Computed values

formula & symmetry & functional & remark & result \\
\hline
Sc6Ni13Ga4 & Im-3m & r²SCAN & - & unit cell volume 635.3 Å³; number of formula units Z 2 \\
Ag2Rh2Pt5 & Imm2 & LDA & - & unit cell volume (Z = 2) 265.0 Å³; volume per atom 14.72 Å³ \\
PbHgTe2 & P3m1 & rev-vdW-DF2 & - & unit cell volume 309.1 Å³; number of atoms in the cell 8 \\
LiAlS2 & R3m & HSE06 & - & unit cell volume (hexagonal axes) 205.4 Å³; number of atoms in the cell 12 \\
LaCr2Si2 & I4/mmm & GGA-PBEsol & not the ground state & unit cell volume (Z = 2) 173.9 Å³ \\
BaSeWO6 & P3 & r²SCAN & - & unit cell volume 143.5 Å³; number of formula units Z 1; volume per atom 15.95 Å³ \\
SnWS2Te2 & P3m1 & rev-vdW-DF2 & - & unit cell volume 141.5 Å³; number of formula units Z 1 \\
Na2Cu2Si2O7 & C2 & r²SCAN & - & unit cell volume (Z = 2) 311.0 Å³ \\